r2SCAN+SOC run on Mg(BF4)F (C2/c), holes (remark: The holes are so heavy that they may hop rather than move in bands, which the calculation assumes) finished: thermopower S with 1e+18 carriers/cm³ at 900 K = 912 uV/K, thermopower S with 1e+19 carriers/cm³ at 900 K = 714 uV/K, thermopower S with 1e+20 carriers/cm³ at 900 K = 515 uV/K, thermopower S with 1e+21 carriers/cm³ at 900 K = 316 uV/K
r2SCAN+SOC run on Ca₂CuP₃Zn₂ (#194), n-type carriers (remark: The undoped crystal's own electrons and holes change the coefficient by 10 μV/K or more up to 10¹⁹ per cm³ at 600 K and up to 10²⁰ at 900 K, and the second set's often at heavier doping and lower temperature too. Those values, of which some even have their sign reversed, hang on the gap, and on giving electrons and holes the same relaxation time. r2SCAN usually makes a gap too narrow. HSE06 gives these bands a gap of 0.88 eV) finished: thermopower S with 1e+19 carriers/cm³ at 900 K = -128 uV/K, thermopower S with 1e+20 carriers/cm³ at 900 K = -322 uV/K, thermopower S with 1e+21 carriers/cm³ at 900 K = -158 uV/K
HSE06+SOC run on rhombohedral dibismuth triselenide (#166), hole transport finished: thermopower S with 1e+20 carriers/cm³ at 900 K = 260 uV/K, thermopower S with 1e+21 carriers/cm³ at 900 K = 133 uV/K
r2SCAN+SOC run on Ag₂O₆TeTi (#146), n-type carriers finished: thermopower S with 1e+18 carriers/cm³ at 900 K = -582 uV/K, thermopower S with 1e+19 carriers/cm³ at 900 K = -392 uV/K, thermopower S with 1e+20 carriers/cm³ at 900 K = -209 uV/K, thermopower S with 1e+21 carriers/cm³ at 900 K = -66 uV/K
r2SCAN+SOC run on langasite-type Ga₅La₃O₁₄Sn, hole transport finished: thermopower S with 1e+18 carriers/cm³ at 900 K = 840 uV/K, thermopower S with 1e+19 carriers/cm³ at 900 K = 642 uV/K, thermopower S with 1e+20 carriers/cm³ at 900 K = 444 uV/K, thermopower S with 1e+21 carriers/cm³ at 900 K = 245 uV/K
r2SCAN+SOC run on kyawthuite (bismuth antimonate) (#15), hole transport finished: thermopower S with 1e+18 carriers/cm³ at 900 K = 813 uV/K, thermopower S with 1e+19 carriers/cm³ at 900 K = 614 uV/K, thermopower S with 1e+20 carriers/cm³ at 900 K = 417 uV/K, thermopower S with 1e+21 carriers/cm³ at 900 K = 226 uV/K
HSE06+SOC run on In₂S₃TeZn (#1), hole transport finished: thermopower S with 1e+18 carriers/cm³ at 900 K = 672 uV/K, thermopower S with 1e+19 carriers/cm³ at 900 K = 475 uV/K, thermopower S with 1e+20 carriers/cm³ at 900 K = 285 uV/K, thermopower S with 1e+21 carriers/cm³ at 900 K = 125 uV/K
HSE06+SOC run on In2TeSe2 (C2/m), holes finished: thermopower S with 1e+18 carriers/cm³ at 900 K = 412 uV/K, thermopower S with 1e+19 carriers/cm³ at 900 K = 417 uV/K, thermopower S with 1e+20 carriers/cm³ at 900 K = 221 uV/K, thermopower S with 1e+21 carriers/cm³ at 900 K = 53 uV/K
HSE06+SOC run on As₂K₂Pt (#63), hole transport finished: thermopower S with 1e+18 carriers/cm³ at 900 K = 112 uV/K, thermopower S with 1e+19 carriers/cm³ at 900 K = 441 uV/K, thermopower S with 1e+20 carriers/cm³ at 900 K = 288 uV/K, thermopower S with 1e+21 carriers/cm³ at 900 K = 75 uV/K
HSE06+SOC run on Cs₂Pd₃S₄ (#69), n-type carriers finished: thermopower S with 1e+18 carriers/cm³ at 900 K = -771 uV/K, thermopower S with 1e+19 carriers/cm³ at 900 K = -572 uV/K, thermopower S with 1e+20 carriers/cm³ at 900 K = -374 uV/K, thermopower S with 1e+21 carriers/cm³ at 900 K = -177 uV/K
HSE06+SOC run on orthorhombic LaInO3 (Pnma), electrons finished: thermopower S with 1e+18 carriers/cm³ at 900 K = -530 uV/K, thermopower S with 1e+19 carriers/cm³ at 900 K = -334 uV/K, thermopower S with 1e+20 carriers/cm³ at 900 K = -153 uV/K
HSE06+SOC run on HgLiO₄P (#113), hole transport finished: thermopower S with 1e+18 carriers/cm³ at 900 K = 810 uV/K, thermopower S with 1e+19 carriers/cm³ at 900 K = 611 uV/K, thermopower S with 1e+20 carriers/cm³ at 900 K = 413 uV/K, thermopower S with 1e+21 carriers/cm³ at 900 K = 214 uV/K
HSE06+SOC run on Ag₂Al₂STe₃ (#5), n-type carriers finished: thermopower S with 1e+18 carriers/cm³ at 900 K = -429 uV/K, thermopower S with 1e+19 carriers/cm³ at 900 K = -239 uV/K, thermopower S with 1e+20 carriers/cm³ at 900 K = -102 uV/K
r2SCAN+SOC run on CaSi2B2O8 (P-1), holes finished: thermopower S with 1e+18 carriers/cm³ at 900 K = 760 uV/K, thermopower S with 1e+19 carriers/cm³ at 900 K = 562 uV/K, thermopower S with 1e+20 carriers/cm³ at 900 K = 364 uV/K, thermopower S with 1e+21 carriers/cm³ at 900 K = 168 uV/K
HSE06+SOC run on Hg₂MgS₃ (#36), hole transport finished: thermopower S with 1e+18 carriers/cm³ at 900 K = 738 uV/K, thermopower S with 1e+19 carriers/cm³ at 900 K = 540 uV/K, thermopower S with 1e+20 carriers/cm³ at 900 K = 344 uV/K, thermopower S with 1e+21 carriers/cm³ at 900 K = 162 uV/K
r2SCAN+SOC run on CaNbO₆Ta (#163), n-type carriers (remark: The electrons are so heavy that they may hop rather than move in bands, which the calculation assumes) finished: thermopower S with 1e+18 carriers/cm³ at 900 K = -898 uV/K, thermopower S with 1e+19 carriers/cm³ at 900 K = -699 uV/K, thermopower S with 1e+20 carriers/cm³ at 900 K = -501 uV/K, thermopower S with 1e+21 carriers/cm³ at 900 K = -305 uV/K
HSE06+SOC run on F₂Ge₂O (#12), n-type carriers finished: thermopower S with 1e+18 carriers/cm³ at 900 K = -769 uV/K, thermopower S with 1e+19 carriers/cm³ at 900 K = -570 uV/K, thermopower S with 1e+20 carriers/cm³ at 900 K = -373 uV/K, thermopower S with 1e+21 carriers/cm³ at 900 K = -184 uV/K
r2SCAN+SOC run on α-potassium octahydridotriborate, n-type carriers finished: thermopower S with 1e+18 carriers/cm³ at 900 K = -805 uV/K, thermopower S with 1e+19 carriers/cm³ at 900 K = -607 uV/K, thermopower S with 1e+20 carriers/cm³ at 900 K = -408 uV/K, thermopower S with 1e+21 carriers/cm³ at 900 K = -212 uV/K
HSE06+SOC run on ScGaO3 (R-3), holes finished: thermopower S with 1e+18 carriers/cm³ at 900 K = 890 uV/K, thermopower S with 1e+19 carriers/cm³ at 900 K = 692 uV/K, thermopower S with 1e+20 carriers/cm³ at 900 K = 494 uV/K, thermopower S with 1e+21 carriers/cm³ at 900 K = 296 uV/K
HSE06+SOC run on S₃SbY (#11), hole transport finished: thermopower S with 1e+18 carriers/cm³ at 900 K = 633 uV/K, thermopower S with 1e+19 carriers/cm³ at 900 K = 437 uV/K, thermopower S with 1e+20 carriers/cm³ at 900 K = 249 uV/K, thermopower S with 1e+21 carriers/cm³ at 900 K = 91 uV/K
HSE06+SOC run on Hf2ZrNi4Bi2Sb2 (I-42m), electrons finished: thermopower S with 1e+18 carriers/cm³ at 900 K = -95 uV/K, thermopower S with 1e+19 carriers/cm³ at 900 K = -383 uV/K, thermopower S with 1e+20 carriers/cm³ at 900 K = -295 uV/K, thermopower S with 1e+21 carriers/cm³ at 900 K = -132 uV/K
r2SCAN+SOC run on ordered In₀.₇₅Al₀.₂₅P (#215), hole transport finished: thermopower S with 1e+18 carriers/cm³ at 900 K = 722 uV/K, thermopower S with 1e+19 carriers/cm³ at 900 K = 524 uV/K, thermopower S with 1e+20 carriers/cm³ at 900 K = 328 uV/K, thermopower S with 1e+21 carriers/cm³ at 900 K = 145 uV/K
r2SCAN+SOC run on CaSnZn (#194), n-type carriers (remark: The undoped crystal's own electrons and holes change the coefficient by 10 μV/K or more up to 10²¹ per cm³ at 300 K, up to 10²¹ at 600 K and up to 10²¹ at 900 K, and the second set's often at heavier doping and lower temperature too. Those values hang on the overlap, and on giving electrons and holes the same relaxation time. r2SCAN can close a real gap. HSE06 gives these bands no gap) finished: thermopower S with 1e+18 carriers/cm³ at 900 K = -57 uV/K, thermopower S with 1e+19 carriers/cm³ at 900 K = -58 uV/K, thermopower S with 1e+20 carriers/cm³ at 900 K = -68 uV/K, thermopower S with 1e+21 carriers/cm³ at 900 K = -95 uV/K
r2SCAN+SOC run on Bi₂Ge₂Se₅ (#164), n-type carriers (remark: The undoped crystal's own electrons and holes change the coefficient by 10 μV/K or more up to 10¹⁹ per cm³ at 600 K and up to 10²⁰ at 900 K, and the second set's often at heavier doping and lower temperature too. Those values, of which some even have their sign reversed, hang on the gap, and on giving electrons and holes the same relaxation time. r2SCAN usually makes a gap too narrow. HSE06 gives these bands a gap of 0.39 eV) finished: thermopower S with 1e+18 carriers/cm³ at 900 K = 66 uV/K, thermopower S with 1e+20 carriers/cm³ at 900 K = -162 uV/K, thermopower S with 1e+21 carriers/cm³ at 900 K = -101 uV/K
r2SCAN+SOC run on C₇H₄N₃OTl (#2), n-type carriers finished: thermopower S with 1e+18 carriers/cm³ at 900 K = -703 uV/K, thermopower S with 1e+19 carriers/cm³ at 900 K = -505 uV/K, thermopower S with 1e+20 carriers/cm³ at 900 K = -306 uV/K, thermopower S with 1e+21 carriers/cm³ at 900 K = -109 uV/K
HSE06+SOC run on pseudobrookite O₅Sc₂Ti, hole transport finished: thermopower S with 1e+18 carriers/cm³ at 900 K = 766 uV/K, thermopower S with 1e+19 carriers/cm³ at 900 K = 568 uV/K, thermopower S with 1e+20 carriers/cm³ at 900 K = 371 uV/K, thermopower S with 1e+21 carriers/cm³ at 900 K = 182 uV/K
HSE06+SOC run on GaGeHSr (#156), hole transport finished: thermopower S with 1e+18 carriers/cm³ at 900 K = 526 uV/K, thermopower S with 1e+19 carriers/cm³ at 900 K = 388 uV/K, thermopower S with 1e+20 carriers/cm³ at 900 K = 213 uV/K, thermopower S with 1e+21 carriers/cm³ at 900 K = 92 uV/K
HSE06+SOC run on YCuSnS3 (P21/m), electrons finished: thermopower S with 1e+18 carriers/cm³ at 900 K = -679 uV/K, thermopower S with 1e+19 carriers/cm³ at 900 K = -481 uV/K, thermopower S with 1e+20 carriers/cm³ at 900 K = -287 uV/K, thermopower S with 1e+21 carriers/cm³ at 900 K = -114 uV/K
r2SCAN+SOC run on ScSbSe3 (R3m), holes (remark: The undoped crystal's own electrons and holes change the coefficient by 10 μV/K or more up to 10¹⁸ per cm³ at 900 K, and the second set's often at heavier doping and lower temperature too. Those values hang on the gap, and on giving electrons and holes the same relaxation time. r2SCAN usually makes a gap too narrow. HSE06 gives these bands a gap of 0.98 eV) finished: thermopower S with 1e+18 carriers/cm³ at 900 K = 454 uV/K, thermopower S with 1e+19 carriers/cm³ at 900 K = 400 uV/K, thermopower S with 1e+20 carriers/cm³ at 900 K = 213 uV/K, thermopower S with 1e+21 carriers/cm³ at 900 K = 58 uV/K
HSE06+SOC run on Ba₃S₂Se (#71), hole transport finished: thermopower S with 1e+18 carriers/cm³ at 900 K = 767 uV/K, thermopower S with 1e+19 carriers/cm³ at 900 K = 569 uV/K, thermopower S with 1e+20 carriers/cm³ at 900 K = 372 uV/K, thermopower S with 1e+21 carriers/cm³ at 900 K = 185 uV/K
r2SCAN+SOC run on HfMg₆O₈ (#225), n-type carriers finished: thermopower S with 1e+18 carriers/cm³ at 900 K = -512 uV/K, thermopower S with 1e+19 carriers/cm³ at 900 K = -316 uV/K, thermopower S with 1e+20 carriers/cm³ at 900 K = -139 uV/K
r2SCAN+SOC run on AlN₇O₂Si₅Sr (#1), hole transport finished: thermopower S with 1e+18 carriers/cm³ at 900 K = 740 uV/K, thermopower S with 1e+19 carriers/cm³ at 900 K = 542 uV/K, thermopower S with 1e+20 carriers/cm³ at 900 K = 345 uV/K, thermopower S with 1e+21 carriers/cm³ at 900 K = 155 uV/K